{"formula": "YAgTe2", "sg": "P3m1", "xc": "HSE06", "cell volume (Z = 1) [Å³]": 128.1}
{"formula": "In9Ir2", "sg": "P21/c", "xc": "r2SCAN", "conventional cell volume [Å³]": 482.5, "number of atoms in the cell": 22, "volume per atom [Å³]": 21.93}
{"formula": "pyrochlore Sn2Lu2O7", "xc": "PBEsol", "unit-cell volume (Z = 8) [Å³]": 1089, "volume per atom [Å³]": 12.38}
{"formula": "PdBa2Ge3", "sg": "Fmmm", "xc": "r2SCAN", "conventional cell volume (48 atoms) [Å³]": 1305}